DFT results

Task: estimate the r2SCAN+rVV10 with HSE06 band edges result for V_Cu in In₃CuP₂Te₂ [No. 115].
Answer: trap level Et − Ev (0/-1) 0.04 eV and trap depth Ec − Et (0/-1) 0.76 eV

Q: What does hybrid DFT (HSE06) give for Cl_S in HfEr₂S₅ [No. 62] (site 8d at 0.1 0.04 0.66) (remark: 4f levels left out)?
A: The trap level Et − Ev (+1/0) is 2.05 eV and the trap depth Ec − Et (+1/0) is 0.03 eV.

Q: What does hybrid DFT (HSE06) give for Ca on Ga's site next to a vacancy of Ga in beta-Ga2O3 [C2/m] (remark: Ca_Ga–v_Ga(-3) may not be converged; Ca_Ga–v_Ga can rearrange into a lower defect)?
A: The trap level Et − Ev (-1/-3) is 2.46 eV and the trap depth Ec − Et (-1/-3) is 1.73 eV.

Task: estimate the hybrid DFT (HSE06) result for Si_Ga in ordered In₀.₂₅Ga₀.₇₅N [No. 156] (site 1b at 1/3 2/3 0.74).
Answer: trap level Et − Ev (+1/0) 1.84 eV and trap depth Ec − Et (+1/0) 0.02 eV